AMSET without the carriers' screening of phonons (r²SCAN's bands fitted to HSE06's, with spin-orbit coupling) run on tetragonal SnBeP2 (I-42d, tetragonal) finished: electron mobility at 900 K (AMSET) = 62 cm²/Vs, AMSET-calculated power factor (PF) at 900 K, maximised over electron concentration = 64.3 μW/(cm K²), AMSET thermopower at n = 10¹⁹ cm⁻³ and T = 900 K = -425 uV/K, maximum figure of merit zT under electron doping at 900 K using an assumed lattice thermal conductivity = 1.51, electron mobility μe at 900 K along the second-highest-mobility axis (AMSET) = 87 cm²/Vs, inverse electron lifetime due to polar phonons in the impurity-free crystal at 900 K = 58.8 per ps